Computed values

compound & space group & case & functional & remark & result & experiment \\
\hline
CsGeClF$_2$ & P2$_1$/m & - & hybrid DFT (HSE06) & - & calculated band gap 4.48 eV & - \\
Ba$_3$SrAu & Pm$\bar{3}$m & - & DFT (r2SCAN) & - & states at Fermi level with spin-orbit coupling 0.72 per eV per atom & - \\
CdZn$_3$S$_3$Se (010) surface & Cm & d$_{slab}$ = 9.8 Å & DFT-PBEsol & - & calculated band gap 2.16 eV & - \\
In4Se3S2 & C2/m & - & r2SCAN+rVV10 & - & reflectance (450 nm) 31 %; reflectance (550 nm) 23 %; reflectance (633 nm) 15 %; reflectance (650 nm) 14 % & - \\
Cr$_3$O$_4$ & I4$_1$/amd & calculated at 600 K & r2SCAN+U & - & cubic forces at classical thermal displacements percent of harmonic 22; four phonon percent of heat carrying phonons scattering 10; tunnelling percent of conductivity 8 & - \\
titanite-type CaGe2O5 & C2/c & electrons & HSE06 + SOC & - & Seebeck coefficient at 900 K (doping 1e+18 per cm³) -504 μV/K; Seebeck coefficient at 900 K (doping 1e+19 per cm³) -308 μV/K; Seebeck coefficient at 900 K (doping 1e+20 per cm³) -132 μV/K & - \\
Sr$_2$Rh$_4$SbAs$_3$ & P$\bar{4}$m2 & - & DFT (r2SCAN) & - & states at Fermi level with spin-orbit coupling 0.53 per eV per atom & - \\
AuInTe$_2$ & I$\bar{4}$2m & - & r2SCAN+rVV10 & - & bulk modulus 23 GPa & - \\
alpha-AgGaO$_2$ & - & mobile electrons & HSE06 + SOC & - & Seebeck coefficient at 600 K (doping 1e+18 per cm³) -461 μV/K; Seebeck coefficient at 600 K (doping 1e+19 per cm³) -267 μV/K; Seebeck coefficient at 600 K (doping 1e+20 per cm³) -103 μV/K & - \\
Y$_4$MgRu$_3$ & P4/mmm & - & DFT (r2SCAN) & - & plasma frequency 4.03 eV; rms Fermi velocity 4.98 ×10⁵ m/s; resistivity times mean free path 16.1 ×10⁻¹⁶ Ω m²; lowest plasma frequency 3.68 eV; highest plasma frequency 4.64 eV; resistivity times mean free path along best axis 12.9 ×10⁻¹⁶ Ω m² & - \\
Ga4AlAs3Sb2 & Imm2 & - & MS-PBEl & doubtful: it includes the strain energy of another functional's geometry & formation energy -0.28 eV/atom & - \\
anti-bixbyite Mg$_3$P$_2$ & - & Sc$_{Mg}$ & r2SCAN with HSE06 band edges & further charges may be stable & unpaired electrons (charge +1) 0.00; unpaired electrons (charge 0) 1 & - \\
BaPb3Fe2Nb2O12 & P42nm & - & PBEsol, on the structure from r2SCAN+U, of the electrons alone, at long wavelengths & - & refractive index in PBEsol 2.782; birefringence in PBEsol 0.131 & - \\
BaRu$_2$Sb$_2$ & I4/mmm & - & r2SCAN+rVV10 & - & unscreened plasma energy of free electrons 3.05 eV; least unscreened plasma energy over polarisations 2.72 eV; lowest plasmon 11.82 eV; sunlight absorbed by an opaque piece 53 %; daylight through a 10 nm film 29 %; width of hyperbolic range 0.00 eV & - \\
SrBO$_2$(OH) & P2$_1$/c & - & DFT (r2SCAN) & - & quadrupole coupling size (H) 0.147 MHz; highest NQR line (H) 0.115 MHz; field gradient Vzz (B) 2.60 ×10²¹ V/m²; field gradient's asymmetry (B) 0.49; quadrupole coupling size (B) 2.55 MHz; highest NQR line (B) 1.33 MHz & - \\
HgCd$_2$ZnSb$_4$ & P2$_1$ & temperature: 600, bands: hse06, carriers: holes, doping: 19 & strained cells' stresses (r2SCAN) & - & longitudinal modulus, as AMSET was given it 77 GPa & - \\
Y$_2$MoO$_6$ & Aea2 & lattice parameters set to Bi$_2$MoO$_6$ values & r2SCANh & - & calculated smallest direct gap 3.933 eV & - \\
HfCuSi & Pnma & - & DFT (r2SCAN) & - & formation energy -0.64 eV/atom & - \\
Cu3Te2 & P-421m & - & DFT (r2SCAN) & - & mean Bader charge (Cu) 0.21 e; mean Bader charge (Te) -0.32 e & - \\
WOBr$_4$ & I4 & - & r2SCAN+rVV10 and r2SCAN & signs depend on the cell's orientation & piezoelectric strain coefficient (d14) -0.3 pC/N; piezoelectric strain coefficient (d15) 4.9 pC/N; piezoelectric strain coefficient (d31) -7.7 pC/N; piezoelectric strain coefficient (d33) 28.3 pC/N & - \\
Na$_2$ZnSn$_2$S$_6$ & Fdd2 & structure relaxed with r2SCAN+rVV10 & r2SCAN0 & - & calculated band gap 3.77 eV & band gap 2.71 eV (orthorhombic) \\
Cu$_2$BeGeSe$_4$ (102) surface & I$\bar{4}$ & - & r2SCAN+rVV10 & may be polar & surface energy 0.67 J/m2 & - \\
CuGaSeS & Cc & mobile electrons & HSE06 + SOC & - & highest power factor over relaxation time (300 K) 1.5 ×10¹⁰ W/(m K² s); highest power factor over relaxation time (600 K) 4.2 ×10¹⁰ W/(m K² s); highest power factor over relaxation time (900 K) 7.6 ×10¹⁰ W/(m K² s) & - \\
La$_6$Rh$_2$Sn & C2/m & - & DFT (r2SCAN) & - & unscreened plasma energy of free electrons 2.86 eV; least unscreened plasma energy over polarisations 2.69 eV; lowest plasmon 10.99 eV; plasmonic quality −ε1/ε2 at 633 nm 0.11; sunlight absorbed by an opaque piece 41 %; daylight through a 10 nm film 24 % & - \\